Calculated properties

Sc₃Fe₄Si₄ (Immm) by DFT-r2SCAN → resistivity × MFP, worst axis 33.7 ×10⁻¹⁶ Ω m²
Y₂Ni₆B (Fm-3m), (1 1 1) surface plane, 13.4 Å film by DFT-r2SCAN → calculated bandgap energy 0.00 eV
Ni₃GaTe₂ (P6₃/mmc) by r2SCAN+rVV10 → Im ε_inter at ħω = 3 eV 8.2, Im ε_inter at ħω = 5 eV 7.3
Ni₂IrSb₆ (P-31m) by DFT-r2SCAN → σ_abs/V for a small spherical nanoparticle in water at λ = 400–700 nm 8.0 μm²/μm³, σ_abs/V for a small spherical nanoparticle in water at λ = 700–1350 nm 2.5 μm²/μm³
YMgPdZn (F-43m) by DFT-r2SCAN → bulk modulus K 80 GPa
Ta₃₇As₅Se₁₂ (P4mm) by r2SCAN+rVV10 → average volume per atom 18.2 Å3/atom
Rb2CdNiF6 (Fm-3m) by r2SCAN+U → electron DOS mass mde 0.49 mₑ, conduction band effective density of states Nc at room temperature 8.7e+18 cm⁻³, CB1–CB2 separation within the CBM spin channel 0.42 eV, effective mass (holes) 1.2 mₑ, density-of-states mass md* for holes 2.5 mₑ, valence band effective density of states Nv at room temperature 9.8e+19 cm⁻³
Nb₂Ni₃Ga (Fmmm) by DFT-r2SCAN → EFG tensor eigenvalue Vzz for Ga 7.03 ×10²¹ V/m², Ga-site field-gradient asymmetry parameter 0.25, magnitude of CQ(Ga) 29.1 MHz, max. NQR freq. (Ga) 14.7 MHz
La₂PbI₂ (R-3m) by HSEsol (remark: doubtful: the run may have ended in a false, metastable or unconverged electronic or spin state) → calculated lowest direct band-gap energy E_dir 0.770 eV
Li2NpMoO6 (R3) by DFT-r2SCAN → Np spin moment magnitude (with SOC) 2.32 μB
Mg2ZnCdTe4 (Pm), -2.4% biaxial strain in the (001) plane by DFT-r2SCAN → minimum optical phonon frequency ω_min at the Γ point (imaginary modes negative) 30.10 cm^-1, average high-frequency dielectric constant 6.114, isotropically averaged refractive index n(λ → ∞) 2.473
SrB₁₂H₁₂ (P31c) by DFT-r2SCAN (remark: signs depend on the cell's orientation) → electro-optic coefficient r33 -3.27 pm/V, electro-optic coefficient r51 1.94 pm/V, electro-optic coefficient r13 1.76 pm/V, electro-optic coefficient r11 -0.01 pm/V
KNdS2 (R-3m), interstitial H, in the growth that favours it most by r2SCAN+rVV10 with HSE06 band edges → defect formation energy ΔHD,q (q = +1, EF = EV) -0.13 eV, defect formation energy ΔHD,q (q = -1, EF = EV) 3.96 eV
Ca₂RhGe₂ (C2/m) by DFT-r2SCAN → lightness (L*) 73, colour parameter a* 0.00, b* coordinate in CIELAB colour space 1, C* 1
YAgSe₂ (P-3m1) by DFT-r2SCAN → electron eff. mass (ab plane) 0.48 mₑ, electron mass parallel to the c-axis 3.2 mₑ
Sc₅Ga₂Ge (I4/mcm) by DFT-r2SCAN → EFG tensor eigenvalue Vzz for Ga 4.45 ×10²¹ V/m², Ga-site field-gradient asymmetry parameter 0.96, magnitude of CQ(Ga) 18.4 MHz, max. NQR freq. (Ga) 10.5 MHz, EFG tensor eigenvalue Vzz for Ge 1.64 ×10²¹ V/m², Ge-site field-gradient asymmetry parameter 0.00
Tl₄SnSe₃ (I4/mcm) by r2SCAN+rVV10 → 6s orbital population per Tl atom (occupied states) 1.7, band center ε_6s − EF of occupied Tl states -5.20 eV, 6p orbital population per Tl atom (occupied states) 1.2, 5s orbital population per Sn atom (occupied states) 1.8, band center ε_5s − EF of occupied Sn states -6.28 eV, 5p orbital population per Sn atom (occupied states) 1.6
Y₂O₂(O₂) (C2/m), (0 0 1) surface plane, outermost layer O, subsurface Y by DFT-r2SCAN → isotropic part of the surface stress tensor (positive for tension) 3.9 N/m
AgLaOS (001)/LaSeF (10-14) heterojunction, fit 3 by r2SCAN+rVV10 with HSE06 band edges → ΔEv (AgLaOS relative to LaSeF) -0.0290 eV, ΔEc (AgLaOS relative to LaSeF) -0.0833 eV
YbPb (P4/mmm) by DFT-r2SCAN → density of states at the Fermi energy including spin-orbit interaction 1.14 per eV per atom
TiMnCu₄Al₂ (P4/mmm) by DFT-r2SCAN → calculated bandgap energy 0.00 eV
Cs₂K₂TiO₄ (I-42m) by r2SCAN+rVV10 → 2p orbital population per O atom (occupied states) 5.1, centroid of the occupied O 2p PDOS (E_VBM = 0) -0.85 eV
CaRu₂GeP (I4mm), (1 0 3) surface plane, outermost layer Ru, subsurface P and, on the other side, outermost layer Ru, subsurface Ge by DFT-r2SCAN → γ_avg 1.35 J/m², half the trace of the mean surface stress tensor (tensile positive) 1.0 N/m
TiV₁₁Ga₃Si (Cm) by DFT-PBEsol → mass per unit volume 6.62 g/cm^3, decomposition energy ΔEd (compound minus competing phases) 24 meV per atom, Fermi-level density of states 1.53 per eV per atom
CuPt-ordered InGaAs₂ (R3m), p-type transport by r2SCAN+SOC (remark: The undoped crystal's own electrons and holes change the coefficient by 10 μV/K or more up to 10¹⁸ per cm³ at 300 K, up to 10¹⁹ at 600 K and up to 10¹⁹ at 900 K, and the second set's often at heavier doping and lower temperature too. Those values, of which some even have their sign reversed, hang on the gap, and on giving electrons and holes the same relaxation time. r2SCAN usually makes a gap too narrow. HSE06 gives these bands a gap of 0.38 eV) → thermoelectric power at 600 K and a carrier density of 1e+18 cm⁻³ -48 uV/K, thermoelectric power at 600 K and a carrier density of 1e+19 cm⁻³ 243 uV/K, thermoelectric power at 600 K and a carrier density of 1e+20 cm⁻³ 174 uV/K, thermoelectric power at 600 K and a carrier density of 1e+21 cm⁻³ 71 uV/K
SiP (I4mm), on the lattice of GeP by HISS → DOS near EF (about ±0.2 eV) 0.168 states/eV per atom, ⟨vF⟩ 17.20 10⁵ m/s
Cu2HgSnTe2Se2 (C2), F on Se's site by r2SCAN+rVV10 with HSE06 band edges → (+1/-1) CTL above the VBM 0.16 eV, (+1/-1) CTL below the CBM 0.21 eV
Al₂Si₂O₇ (C2/c) by DFT-HSE06 → average volume per atom 10.6 Å3/atom
Fr3FeF6 (Fm-3m) by r2SCAN+U → E_above_hull 0.0 meV per atom, mass per unit volume 6.22 g/cm^3, spin-orbit-corrected formation energy per atom -2.864 eV/atom
ScIr₅P (P4/mmm) by DFT-r2SCAN → EFG tensor eigenvalue Vzz for Sc -0.60 ×10²¹ V/m², Sc-site field-gradient asymmetry parameter 0.00, magnitude of CQ(Sc) 3.17 MHz, max. NQR freq. (Sc) 0.679 MHz, EFG tensor eigenvalue Vzz for P 2.39 ×10²¹ V/m², P-site field-gradient asymmetry parameter 0.00
InGaZnO₄ (P2/m), Sn_In-Fᵢ pair, an ordered alloy by DFT-HSE06 (remark: Sn_In–F_i(+2) can rearrange into a lower defect; Sn_In–F_i(+1) is lower with its parts further apart; the host may rearrange around Sn_In–F_i(+1); Sn_In–F_i can rearrange into a lower defect) → (+2/+1) CTL above the VBM 0.05 eV, (+2/+1) CTL below the CBM 2.93 eV
Si₃₀B₄₂N₁₉O₉ glass (at.%, 2.638 g/cc) by r2SCAN+rVV10 (remark: a learned potential made the glass; this method failed its lab check; its conductivities tend to be low) → Allen-Feldman thermal conductivity at 600 K 1.21 W/m-K